- C6H8N3O9PPb in P-1: r²SCAN+rVV10 heat of formation -0.60 eV per atom